Compound, Symmetry, Case, Functional, Result
Sc2ZnSeS3, Cm, -, r2SCAN, lowest optical phonon at the zone centre (negative if imaginary) 79.41 cm⁻¹; mean electronic relative permittivity 5.144; long-wavelength refractive index (mean over directions) 2.268
ZrCu2Na2O4, C2/m, -, SevenNet-0 (machine-learned potential), lowest optical phonon at the zone centre (negative if imaginary) 74.08 cm⁻¹
Al2InP3, Imm2, at 2 GPa, r2SCAN, lowest optical phonon at the zone centre (negative if imaginary) 94.35 cm⁻¹; mean lattice thermal conductivity at 300 K 35.09 W/(m K); mean lattice thermal conductivity at 300 K with a single isotope of each element 35.17 W/(m K)
Nb3V2Cr, Cmmm, -, r2SCAN, lowest optical phonon at the zone centre (negative if imaginary) 117.7 cm⁻¹
Al5NAs4, Cm, -, PET-MAD-S 1.6 (machine-learned potential), lowest optical phonon at the zone centre (negative if imaginary) 92.03 cm⁻¹
Pd2ZrSr, P4/mmm, biaxially strained by -1% in the (001) plane, HSE06, lowest optical phonon at the zone centre (negative if imaginary) 61.98 cm⁻¹
AgNCO, R-3, at 4 GPa, r2SCAN, lowest optical phonon at the zone centre (negative if imaginary) 28.28 cm⁻¹; mean electronic relative permittivity 3.898; long-wavelength refractive index (mean over directions) 1.974; birefringence (extraordinary less ordinary index) 0.430
Ga3BN3As, P3m1, -, MACE-MPA-0 (machine-learned potential), lowest optical phonon at the zone centre (negative if imaginary) 48.28 cm⁻¹